Calculated properties

r²SCAN+U gives C14 Ca5 Fe4 Mg1 O40 (space group P-1, no. 2) a spin-spiral energy gain over the lowest collinear state of 1.3 meV per magnetic atom, a real-space periodicity of the spiral magnetic order of 15 Å and a twist rate of the spin spiral of 242 ° per nm. DFT (r2SCAN) gives Mg8VO9 (space group P-3m1) a spin-spiral energy gain over the lowest collinear state of 3.3 meV per magnetic atom, a twist rate of the spin spiral of 808 ° per nm, a real-space periodicity of the spiral magnetic order of 4 Å and an angular deviation δθ from collinearity for the nearest twisted spin pair in the magnetic spiral of 60 deg.